First-principles data

Task: estimate the r2SCAN+rVV10 result for ZnIn3Al3SnN8 (space group P1).
Answer: conventional cell volume 205.1 Å³, number of formula units Z 1 and volume per atom 12.82 Å³